Simulation summary

| Crystal | Symmetry | Case | Theory | Remark | Result |
|---|---|---|---|---|---|
| vanadium tungsten boride VWB4 | Pmma | - | AM05 | doubtful: it includes the strain energy of another functional's geometry | ΔE_f -0.48 eV per atom |
| columbite-type MgV2O6 | Pbcn | - | HSE06 | - | high-frequency dielectric constant 5.10; refractive index 2.26; birefringence Δn 0.208; optical reflectivity at photon energies below E_g 0.149; electronic polarizability 12.5 Å³ per formula unit |
| magnesium hafnium nitride MgHf3N | Cmcm | - | r²SCAN | - | average net Bader charge per Mg atom 1.40 e; average net Bader charge per Hf atom 0.23 e; average net Bader charge per N atom -2.08 e |
| Mg4IrPt3 | P4/mmm | - | r²SCAN | - | mean Mg Bader volume 5.0 Å3; mean Ir Bader volume 25.4 Å3; mean Pt Bader volume 25.5 Å3 |
| (110) kagome-staircase nickel orthovanadate surface | - | - | r2SCAN+U | - | γ_surf 1.06 J m-2 |
| UGeO4 | I41/a | - | r2SCAN+U | - | mean U Bader volume 15.8 Å3; mean Ge Bader volume 7.2 Å3; mean O Bader volume 12.6 Å3 |
| magnesium ruthenium phosphide MgRu6P4 | P-6m2 | - | r²SCAN | - | elastic stiffness C11 392 GPa; elastic stiffness C12 168 GPa; elastic stiffness C13 197 GPa; elastic stiffness C33 314 GPa; elastic stiffness C44 110 GPa |
| (100) orthorhombic perovskite terbium orthoferrite surface | - | 2 O termination above Tb, from the bulk band edges | HSE06 | 4f levels left out | surface electron affinity χ 3.22 eV |